Simulation summary

crystal  space group  case  method  remark  result
tetragonal MgSnN2  I-42d, no. 122  substitutional aluminum impurity at the tin site  r2SCAN with HSE06 band edges  further charges may be stable  unpaired electrons (charge 0) 1; unpaired electrons (charge -1) 0.00
BaSiF6  R-3m  -  r2SCAN meta-GGA  -  nearest neighbours (Si–F) 1.69 Å; nearest neighbours (Ba–F) 2.90 Å
monoclinic Ba6Y2Fe4O15  P2/c, no. 13  -  r2SCAN+U  -  elastic constant (C44) 38.9 GPa; elastic constant (C55) 51.6 GPa; elastic constant (C66) 48.1 GPa; elastic constant (C15) -3.2 GPa; elastic constant (C25) 1.4 GPa; elastic constant (C35) -1.6 GPa
monoclinic CaHoV2O6  Pc, no. 7  -  r2SCAN+U  -  lowest optical vibration 92 cm⁻¹
hexagonal NdAuGe  P63mc, no. 186  -  r2SCAN+SOC  The undoped crystal's own electrons and holes change the coefficient by 10 μV/K or more up to 10²⁰ per cm³ at 300 K, up to 10²¹ at 600 K and up to 10²¹ at 900 K, and the second set's often at heavier doping and lower temperature too. Those values, of which some even have their sign reversed, hang on the overlap, and on giving electrons and holes the same relaxation time. r2SCAN can close a real gap  undoped Seebeck coefficient with scattering by density of states (300 K) 50 μV/K; undoped Seebeck coefficient with scattering by density of states (600 K) 94 μV/K; undoped Seebeck coefficient with scattering by density of states (900 K) 84 μV/K
NaLa(SO4)2·H2O  P3121  -  r2SCAN meta-GGA  -  energy above hull 0.0 meV/atom; cohesive energy 4.76 eV/atom; density 3.30 g/cm³
monoclinic Na2TlNiO4  P2/m, no. 10  -  r2SCAN+U  -  sizes of spin moments (with spin-orbit coupling, Ni) 1.11 μB
CsMoCl6  R3m  -  r2SCAN+U+rVV10  -  electron mass (in the ab plane) 5.7 m_e; electron mass (along c) 4.2 m_e
rhombohedral Rb2AgPu3O12  R-3m, no. 166  -  HSE06 hybrid DFT  -  calculated least direct gap 2.23 eV
tetragonal Ta3Ge  P42/n, no. 86  at 600 kelvin  r2SCAN meta-GGA  -  cubic forces at classical thermal displacements percent of harmonic 16; four phonon percent of heat carrying phonons scattering 5; tunnelling percent of conductivity 8
SrAg2Zn  Pnma  -  r2SCAN meta-GGA  -  mean Bader charge (Sr) 1.36 e; mean Bader charge (Ag) -0.63 e; mean Bader charge (Zn) -0.10 e
trigonal AgScSe2(10-10) on a hexagonal MoSe2(0001) substrate  -  -  r2SCAN+rVV10 with HSE06 band edges  -  valence offset (film less substrate) -0.365 eV; conduction offset (film less substrate) -0.416 eV